orthorhombic Zr₅Al₂Te₂ (Cmce, No. 64) was studied in DFT-r2SCAN, where its interband ε_2 at 0.5 eV equals 66, its interband ε_2 at 0.75 eV equals 44, its interband ε_2 at 1 eV equals 32, its interband ε_2 at 1.25 eV equals 25, its interband ε_2 at 1.5 eV equals 21 and its interband ε_2 at 2 eV equals 16.
NiCu2 (Pnma) was studied in DFT-r2SCAN, where its interband ε_2 at 3 eV equals 11 and its interband ε_2 at 5 eV equals 5.0.
Within DFT-r2SCAN, orthorhombic PdPtGa (Pnma, No. 62) is found to have an interband ε_2 at 3 eV of 12 and an interband ε_2 at 5 eV of 6.8.
orthorhombic La₂GaSi (Amm2, No. 38) was studied in DFT-r2SCAN, where its interband ε_2 at 3 eV equals 15 and its interband ε_2 at 5 eV equals 8.1.
Within DFT-r2SCAN, rhombohedral ordered Sr₁.₅Ca₀.₅Au₃Sn₂ (R3̄m, No. 166) is found to have an interband ε_2 at 0.5 eV of 58, an interband ε_2 at 0.75 eV of 48, an interband ε_2 at 1 eV of 36, an interband ε_2 at 1.25 eV of 30, an interband ε_2 at 1.5 eV of 24 and an interband ε_2 at 2 eV of 19.
Within DFT-r2SCAN, rhombohedral Pt₆Zn₈Al (R3̄, No. 148) is found to have an interband ε_2 at 0.5 eV of 78, an interband ε_2 at 0.75 eV of 54, an interband ε_2 at 1 eV of 35, an interband ε_2 at 1.25 eV of 24, an interband ε_2 at 1.5 eV of 15 and an interband ε_2 at 2 eV of 8.9.
Within DFT-r2SCAN, tetragonal Rh₂CrSi (I4/mmm, No. 139) is found to have an interband ε_2 at 0.5 eV of 18, an interband ε_2 at 0.75 eV of 9.6, an interband ε_2 at 1 eV of 10, an interband ε_2 at 1.25 eV of 28, an interband ε_2 at 1.5 eV of 38 and an interband ε_2 at 2 eV of 39.
tetragonal Y₂TaNi₉ (P4/mmm, No. 123) was studied in DFT-r2SCAN, where its interband ε_2 at 0.5 eV equals 8.6, its interband ε_2 at 0.75 eV equals 7.2, its interband ε_2 at 1 eV equals 19, its interband ε_2 at 1.25 eV equals 27, its interband ε_2 at 1.5 eV equals 38 and its interband ε_2 at 2 eV equals 39.
ZrTiN (C2/m) was studied in DFT-r2SCAN, where its interband ε_2 at 3 eV equals 12 and its interband ε_2 at 5 eV equals 10.
Within DFT-r2SCAN, orthorhombic ordered Mg₁.₅Zn₁.₅Al₄ (Immm, No. 71) is found to have an interband ε_2 at 0.5 eV of 111, an interband ε_2 at 0.75 eV of 95, an interband ε_2 at 1 eV of 70, an interband ε_2 at 1.25 eV of 55, an interband ε_2 at 1.5 eV of 54 and an interband ε_2 at 2 eV of 41.
Ta3Cr (P4/mmm) was studied in DFT-r2SCAN, where its interband ε_2 at 3 eV equals 20 and its interband ε_2 at 5 eV equals 14.
Within DFT-r2SCAN, hexagonal Ba₃HfIr₂O₉ (P6₃/mmc, No. 194) is found to have an interband ε_2 at 0.5 eV of 1.1, an interband ε_2 at 0.75 eV of 2.1, an interband ε_2 at 1 eV of 3.9, an interband ε_2 at 1.25 eV of 3.4, an interband ε_2 at 1.5 eV of 1.5 and an interband ε_2 at 2 eV of 4.0.
Within DFT-r2SCAN, La2Cu4SnGe3 (P-4m2) is found to have an interband ε_2 at 3 eV of 14 and an interband ε_2 at 5 eV of 7.9.
Within DFT-r2SCAN, tetragonal ordered Y₂Mg₀.₅Zn₂.₅ (P4/mmm, No. 123) is found to have an interband ε_2 at 0.5 eV of 63, an interband ε_2 at 0.75 eV of 39, an interband ε_2 at 1 eV of 33, an interband ε_2 at 1.25 eV of 28, an interband ε_2 at 1.5 eV of 25 and an interband ε_2 at 2 eV of 17.
Within DFT-r2SCAN, orthorhombic CaAu₂Ge (Pnma, No. 62) is found to have an interband ε_2 at 3 eV of 12 and an interband ε_2 at 5 eV of 5.8.
Within DFT-r2SCAN, orthorhombic Y₆Ru₂In (Immm, No. 71) is found to have an interband ε_2 at 0.5 eV of 54, an interband ε_2 at 0.75 eV of 35, an interband ε_2 at 1 eV of 35, an interband ε_2 at 1.25 eV of 32, an interband ε_2 at 1.5 eV of 27 and an interband ε_2 at 2 eV of 21.
orthorhombic Cu₂AgAl (Pmmn, No. 59) was studied in DFT-r2SCAN, where its interband ε_2 at 0.5 eV equals 59, its interband ε_2 at 0.75 eV equals 27, its interband ε_2 at 1 eV equals 21, its interband ε_2 at 1.25 eV equals 14, its interband ε_2 at 1.5 eV equals 10 and its interband ε_2 at 2 eV equals 4.3.
monoclinic Ca₂Au₂Ga₃ (C2/m, No. 12) was studied in DFT-r2SCAN, where its interband ε_2 at 3 eV equals 7.3 and its interband ε_2 at 5 eV equals 5.4.
Nb2IrTe6 (C2/m) was studied in r2SCAN+rVV10, where its interband ε_2 at 3 eV equals 13 and its interband ε_2 at 5 eV equals 9.8.
Within DFT-r2SCAN, Sc3PdS (Cmcm) is found to have an interband ε_2 at 3 eV of 8.3 and an interband ε_2 at 5 eV of 7.5.
tetragonal ThV₂Si₂C (P4/mmm, No. 123) was studied in DFT-r2SCAN, where its interband ε_2 at 3 eV equals 17 and its interband ε_2 at 5 eV equals 10.
Within DFT-r2SCAN, cubic La₄Rh₇Sb₆ (Im3̄m, No. 229) is found to have an interband ε_2 at 0.5 eV of 65, an interband ε_2 at 0.75 eV of 47, an interband ε_2 at 1 eV of 30, an interband ε_2 at 1.25 eV of 23, an interband ε_2 at 1.5 eV of 23 and an interband ε_2 at 2 eV of 15.
Within DFT-r2SCAN, tetragonal MgVIr₂ (P4/mmm, No. 123) is found to have an interband ε_2 at 3 eV of 22 and an interband ε_2 at 5 eV of 10.
cubic ScZrCoIr (F4̄3m, No. 216) was studied in DFT-r2SCAN, where its interband ε_2 at 0.5 eV equals 38, its interband ε_2 at 0.75 eV equals 29, its interband ε_2 at 1 eV equals 23, its interband ε_2 at 1.25 eV equals 16, its interband ε_2 at 1.5 eV equals 15 and its interband ε_2 at 2 eV equals 17.